We ran r²SCAN on tetragonal La5Zn2Al in I4/mcm, #140 and found that its magnetisation is 0.017 T and its spin polarisation at Fermi level is 14 %. We ran r²SCAN on orthorhombic MgScRhO4 in Imma, #74 and found that its electrons per atom (filled shells, Sc 3d) is 1.2, its band centre from the valence band top (filled shells, Sc 3d) is -4.44 eV, its electrons per atom (filled shells, Rh 4d) is 7.3, its band centre from the valence band top (filled shells, Rh 4d) is -2.55 eV, its electrons per atom (filled shells, O 2p) is 5.1 and its band centre from the valence band top (filled shells, O 2p) is -4.16 eV. When tr3-CaSi2 is calculated with r²SCAN, the electrons per atom (filled shells, Si 3p) is 3.2 and the band centre from the Fermi level (filled shells, Si 3p) is -3.49 eV. When TiAg in P4/mmm is calculated with GGA-PBEsol, the density of states within about 0.2 eV of the Fermi level is 1.238 states/eV per atom and the mean Fermi velocity is 3.725 10⁵ m/s. When orthorhombic In3VF6 in Pnnm, #58 is calculated with r²SCAN+U, the effective density of valence states at 300 K is 3e+19 per cm³, the distance to the next valence band of its spin is 0.00 eV and the distance to the valence top of the other spin is 0.02 eV. We ran r²SCAN+rVV10 on rhombohedral LaZnAsSe in R-3m, #166 and found that its vibrational free energy (50 K) is 23 meV/atom, its vibrational free energy (100 K) is 17 meV/atom, its vibrational free energy (200 K) is -8 meV/atom, its vibrational free energy (298 K) is -44 meV/atom, its vibrational free energy (600 K) is -199 meV/atom and its vibrational free energy (1000 K) is -465 meV/atom. We ran r²SCAN+rVV10 with HSE06 band edges on P63/mmc Re(10-10) on P21/c SrNb2O6(101) (remark: this method failed a lab check: a barrier's change between two metals on one substrate) and found that its electron barrier is 0.271 eV and its hole barrier is 4.24 eV. We ran r²SCAN on a (10-12) slab of hexagonal Ir3Sn2Bi in P-62m, #189 and found that its work function is 4.54 eV. We ran r²SCAN on trigonal V3Cr8Al in P3m1, #156 and found that its reflectance (450 nm) is 63 %, its reflectance (550 nm) is 63 %, its reflectance (633 nm) is 61 % and its reflectance (650 nm) is 61 %. We ran r²SCAN+U on rhombohedral Fe3B7O13F in R3c, #161 and found that its shear modulus is 80.6 GPa, its Young's modulus is 205 GPa, its Poisson ratio is 0.27, its density is 3.48 g/cm³, its hydrostatic bulk modulus is 147 GPa and its universal anisotropy index is 0.29. We ran r²SCAN on hexagonal ErSi2 in P6/mmm, #191 and found that its unscreened plasma energy of free electrons is 7.24 eV, its least unscreened plasma energy over polarisations is 5.62 eV, its lowest plasmon is 16.25 eV, its plasmonic quality −ε1/ε2 at 633 nm is 0.78, its sunlight absorbed by an opaque piece is 30 % and its daylight through a 10 nm film is 19 %. We ran GGA-PBEsol on tetragonal TiNb2CN2 in I4/mmm, #139 and found that its energy of formation is -1.22 eV/atom. When trigonal Ca3Pd4Bi2As2 in P-3m1, #164 is calculated with r²SCAN, the states at Fermi level with spin-orbit coupling is 0.34 per eV per atom. We ran r²SCAN on orthorhombic HfCuAl in Imma, #74 and found that its interband ε2 (3 eV) is 9.6 and its interband ε2 (5 eV) is 8.8. When Al2GeS in I-42d is calculated with r²SCAN, the largest Pockels coefficient is 2.01 pm/V, the largest n3r is 52.8 pm/V and the largest n3r over the permittivity along the field is 4.29 pm/V. We ran r²SCAN+U on trigonal NaNiFeF6 in P-31c, #163 and found that its energy above hull is 14 meV/atom and its density is 3.68 g/cm³. We ran r²SCAN on tetragonal Li3BiO4 in P42/mnm, #136 and found that its mean Bader charge (Li) is 0.90 e, its mean Bader charge (Bi) is 2.58 e and its mean Bader charge (O) is -1.32 e. We ran r²SCAN+SOC on the (110) surface of CeSi2 in I41/amd (8.6 Å film) (remark: doubtful: it includes the strain energy of another functional's geometry) and found that its surface energy is 1.00 J/m2. We ran r²SCAN on Ti3Ir2Cu in Cmmm and found that its elastic constant (C44) is 94.9 GPa, its elastic constant (C55) is 97.1 GPa and its elastic constant (C66) is 28.6 GPa. We ran r²SCAN+SOC on cubic AgMn4Se8 in F-43m, #216 and found that its orbital moments (spins along a, Ag) is 0.005 μB and its orbital moments (spins along a, Mn) is 0.020 μB. When tetragonal ZnIn2Te4 in I-4, #82 is calculated with r²SCAN+SOC, the undoped Seebeck coefficient (600 K) is -435 μV/K and the undoped Seebeck coefficient (900 K) is -230 μV/K. When a Ta–Mg defect pair (Ta_Hf–Mg_Hf) in polar orthorhombic HfO2 in Pca21, #29 is calculated with r²SCAN (remark: some electrons of Mg_Hf–Ta_Hf(-6) may be the host's own; Mg_Hf–Ta_Hf(-6) may not be converged; some electrons of Ta_Hf(-4) may be the host's own), the binding energy (positive if they attract) (Mg_Hf(-2) + Ta_Hf(-4) → Mg_Hf–Ta_Hf(-6)) is -1.01 eV. We ran r²SCAN+rVV10 on rhombohedral Ti(SeO3)2 in R3, #146 and found that its energy above hull is 64 meV/atom, its cohesive energy is 4.66 eV/atom and its density is 3.97 g/cm³. When tetragonal Y2CuAg in P4/mmm, #123 is calculated with r²SCAN, the electrons per atom (filled shells, Y 4d) is 2.2, the band centre from the Fermi level (filled shells, Y 4d) is -1.85 eV, the electrons per atom (filled shells, Cu 3d) is 9.7, the band centre from the Fermi level (filled shells, Cu 3d) is -2.96 eV, the electrons per atom (filled shells, Ag 4d) is 9.7 and the band centre from the Fermi level (filled shells, Ag 4d) is -5.40 eV.